First-principles data

## Cs2SnHgBr6 in R-3, +3.6% biaxial strain in the (0001) plane
GW (G₀W₀@HSE06) results
computed lowest direct band-gap energy E$_{dir}$: 2.383 eV

## (01-18) CdGaSbS surface in R3m, #160
r2SCAN meta-GGA results
surface energy γ: 0.48 J m⁻²

## Y$_{2}$TiIrSi$_{2}$ in P-4m2, #115
PET-OMat-S (machine-learned potential) results
lowest ω$_{opt}$(Γ) (< 0 if imaginary): 87.81 1/cm

## ZnBe$_{3}$Te$_{4}$ in P-43m, #215, Tb on the Zn site (Tb$_{Zn}$)
HSE06 hybrid DFT results
remark: 4f levels left out
(+/0) level relative to the valence band maximum: 1.81 eV
(+/0) level's depth below the conduction band minimum: 0.90 eV
(0/−) level relative to the valence band maximum: 2.50 eV
(0/−) level's depth below the conduction band minimum: 0.21 eV

## K$_{2}$AlF$_{5}$·H$_{2}$O in Cmcm, #63
r2SCAN meta-GGA results
electric field gradient (EFG) V$_{zz}$ at potassium nuclei: 0.59 ×10²¹ V/m²
potassium electric field gradient (EFG) asymmetry parameter: 0.61
absolute value of eQV_zz/h at the potassium nucleus: 0.856 MHz
frequency of the uppermost K NQR line: 0.454 MHz
electric field gradient (EFG) V$_{zz}$ at aluminum nuclei: 2.75 ×10²¹ V/m²
aluminum electric field gradient (EFG) asymmetry parameter: 0.23

## IrGeP in Pmn2$_{1}$, #31, temperature: 300 K
r2SCAN meta-GGA results
phonon frequency at which cumulative κ$_{lat}$ reaches 50% of the total: 83 1/cm
phonon frequency at which cumulative κ$_{lat}$ reaches 90% of the total: 156 1/cm

## Cs$_{2}$RbTlO$_{3}$ in C2/m, #12
r2SCAN+rVV10 results
distance to the convex hull: 14 meV/atom
cohesive energy: 3.16 eV per atom
ρ: 5.92 g/cc
ΔE$_{f}$ with SOC: -1.258 eV per atom

## LiAmTi2O6 in Pmc21
r2SCAN meta-GGA results
Am 6d orbital occupancy per atom: 1.1
centre of gravity of the occupied Am 6d states with respect to the top of the valence band: -4.72 eV
Am 5f orbital occupancy per atom: 6.2
centre of gravity of the occupied Am 5f states with respect to the top of the valence band: -0.60 eV
Ti 3d orbital occupancy per atom: 2.0
centre of gravity of the occupied Ti 3d states with respect to the top of the valence band: -4.87 eV

## Ba2MgBi2 in Cmc21
HSE06 with spin–orbit coupling results
ratio of electrical conductivity to relaxation time at 300 K without doping: 8.4e-05 ×10¹⁸ per Ω m s
ratio of electrical conductivity to relaxation time at 600 K without doping: 0.024 ×10¹⁸ per Ω m s
ratio of electrical conductivity to relaxation time at 900 K without doping: 0.22 ×10¹⁸ per Ω m s

## NiInGe in P2$_{1}$/m, #11
r2SCAN meta-GGA results
formation energy from the elements: -0.10 eV per atom

## 2H-MoSSe in P63mc, sheet, 3 layers
DFT-LDA results
energy of cleavage: 0.38 J m⁻²

## La3Ni3Sb4 in I-43d
r2SCAN meta-GGA results
plasma frequency: 1.32 eV
RMS Fermi velocity: 1.32 ×10⁵ m/s
λ × ρ$_{0}$: 43.7 ×10⁻¹⁶ Ω m²

## BiScO4 in P2/c
r2SCAN meta-GGA results
RMS atomic displacement (O, a axis, 298 K): 0.083 Å
b-axis RMS displacement of O at 298 K: 0.082 Å
rms thermal displacement of O atoms parallel to c at 298 K: 0.078 Å

## Th$_{2}$NiB$_{10}$ in Pbam, #55
r2SCAN meta-GGA results
remark: metallic, and in good metals electrons carry most of the heat
B/G ratio: 1.30
longitudinal wave velocity: 7.39 km s⁻¹
v$_{t}$: 4.55 km s⁻¹
mean sound velocity v$_{m}$: 5.02 km s⁻¹
characteristic Debye temperature Θ: 691 K
κ$_{min}$: 2.0 W/(m·K)

## TlInF$_{3}$ in I4/mmm, #139
r2SCAN meta-GGA results
Tl 6s orbital occupancy per atom: 1.8
centre of gravity of the occupied Tl 6s states with respect to the top of the valence band: -3.21 eV
Tl 6p orbital occupancy per atom: 0.5
centre of gravity of the occupied Tl 6p states with respect to the top of the valence band: -3.91 eV
In 5s orbital occupancy per atom: 0.8
centre of gravity of the occupied In 5s states with respect to the top of the valence band: -3.92 eV

## HfCoGa in P-62m, #189
r2SCAN meta-GGA results
Hf 5d PDOS at E$_{F}$ (states/eV/Hf atom): 0.58
Co 3d PDOS at E$_{F}$ (states/eV/Co atom): 0.62
Ga 4s PDOS at E$_{F}$ (states/eV/Ga atom): 0.014
Ga 4p PDOS at E$_{F}$ (states/eV/Ga atom): 0.40